Computed values

| Crystal | Symmetry | Theory | Result |
|---|---|---|---|
| monoclinic Cs6GaAs3 | P21/m | r2SCAN+rVV10 | electrons per atom (filled shells, Cs 5p) 5.9; band centre from the valence band top (filled shells, Cs 5p) -9.85 eV; electrons per atom (filled shells, Ga 4s) 1.1; band centre from the valence band top (filled shells, Ga 4s) -6.15 eV; electrons per atom (filled shells, Ga 4p) 2.0; electrons per atom (filled shells, As 4s) 1.7 |
| cubic ScMgNiGa | F-43m | r2SCAN | electrons per atom (filled shells, Sc 3d) 2.1; band centre from the Fermi level (filled shells, Sc 3d) -1.89 eV; electrons per atom (filled shells, Ni 3d) 8.9; band centre from the Fermi level (filled shells, Ni 3d) -1.56 eV; electrons per atom (filled shells, Ga 4s) 1.4; band centre from the Fermi level (filled shells, Ga 4s) -6.78 eV |
| monoclinic Sr3Ca7Pd4 | C2/m | r2SCAN | electrons per atom (filled shells, Pd 4d) 9.7; band centre from the Fermi level (filled shells, Pd 4d) -2.80 eV |
| monoclinic EuCdB5O10 | P21/c | r2SCAN | electrons per atom (filled shells, B 2p) 1.1; band centre from the valence band top (filled shells, B 2p) -5.24 eV; electrons per atom (filled shells, O 2p) 4.9; band centre from the valence band top (filled shells, O 2p) -3.06 eV |
| La2MgTiO6 | R-3 | r2SCAN | electrons per atom (filled shells, O 2p) 4.9; band centre from the valence band top (filled shells, O 2p) -1.90 eV |
| C6H15ClN2O | P21 | r2SCAN+rVV10 | electrons per atom (filled shells, C 2p) 2.8; band centre from the valence band top (filled shells, C 2p) -4.24 eV; electrons per atom (filled shells, H 1s) 0.6; band centre from the valence band top (filled shells, H 1s) -4.98 eV; electrons per atom (filled shells, O 2p) 4.7; band centre from the valence band top (filled shells, O 2p) -2.85 eV |
| jarosite (KFe3(SO4)2(OH)6) | - | r2SCAN+U | electrons per atom (filled shells, K 3p) 6.0; band centre from the valence band top (filled shells, K 3p) -11.18 eV; electrons per atom (filled shells, Fe 3d) 5.6; band centre from the valence band top (filled shells, Fe 3d) -6.10 eV; electrons per atom (filled shells, H 1s) 0.3; band centre from the valence band top (filled shells, H 1s) -6.30 eV |
| monoclinic Hf2TiNi4As4 | Pm | r2SCAN | electrons per atom (filled shells, As 4s) 1.5; band centre from the Fermi level (filled shells, As 4s) -12.37 eV; electrons per atom (filled shells, As 4p) 3.8; band centre from the Fermi level (filled shells, As 4p) -4.57 eV |
| tetragonal KTlCu2F6 | I422 | r2SCAN+U | electrons per atom (filled shells, K 3p) 6.0; band centre from the valence band top (filled shells, K 3p) -11.43 eV; electrons per atom (filled shells, Tl 6s) 1.9; band centre from the valence band top (filled shells, Tl 6s) -1.93 eV; electrons per atom (filled shells, Tl 6p) 0.4; band centre from the valence band top (filled shells, Tl 6p) -3.56 eV |
| tetragonal Sc2Pd9Zn | P4/mmm | r2SCAN | electrons per atom (filled shells, Sc 3d) 1.7; band centre from the Fermi level (filled shells, Sc 3d) -2.56 eV; electrons per atom (filled shells, Pd 4d) 9.4; band centre from the Fermi level (filled shells, Pd 4d) -2.67 eV; electrons per atom (filled shells, Zn 3d) 10; band centre from the Fermi level (filled shells, Zn 3d) -6.88 eV |
| trigonal Sr3CoTa2O9 | P-3m1 | r2SCAN+U | electrons per atom (filled shells, Co 3d) 7.2; band centre from the valence band top (filled shells, Co 3d) -2.41 eV; electrons per atom (filled shells, Ta 5d) 2.4; band centre from the valence band top (filled shells, Ta 5d) -4.71 eV; electrons per atom (filled shells, O 2p) 5.1; band centre from the valence band top (filled shells, O 2p) -3.23 eV |
| orthorhombic Mn5Pd6Zn | Immm | r2SCAN | electrons per atom (filled shells, Mn 3d) 5.4; band centre from the Fermi level (filled shells, Mn 3d) -3.84 eV; electrons per atom (filled shells, Pd 4d) 9.4; band centre from the Fermi level (filled shells, Pd 4d) -3.74 eV; electrons per atom (filled shells, Zn 3d) 10; band centre from the Fermi level (filled shells, Zn 3d) -7.66 eV |
| triclinic C10H8N2O4S | P-1 | r2SCAN+rVV10 | electrons per atom (filled shells, C 2p) 2.7; band centre from the valence band top (filled shells, C 2p) -4.70 eV; electrons per atom (filled shells, H 1s) 0.7; band centre from the valence band top (filled shells, H 1s) -5.98 eV; electrons per atom (filled shells, O 2p) 4.5; band centre from the valence band top (filled shells, O 2p) -2.76 eV |
| Y12Ni6Te | Im-3 | r2SCAN | electrons per atom (filled shells, Te 5p) 4.6; band centre from the Fermi level (filled shells, Te 5p) -4.30 eV |
| PtAu5 | Cmmm | r2SCAN | electrons per atom (filled shells, Pt 5d) 9.2; band centre from the Fermi level (filled shells, Pt 5d) -2.35 eV; electrons per atom (filled shells, Au 5d) 9.7; band centre from the Fermi level (filled shells, Au 5d) -4.17 eV |
| trigonal ScHf2Co3 | P-3m1 | r2SCAN | electrons per atom (filled shells, Sc 3d) 1.9; band centre from the Fermi level (filled shells, Sc 3d) -2.11 eV; electrons per atom (filled shells, Hf 5d) 3.2; band centre from the Fermi level (filled shells, Hf 5d) -2.45 eV; electrons per atom (filled shells, Co 3d) 7.8; band centre from the Fermi level (filled shells, Co 3d) -2.21 eV |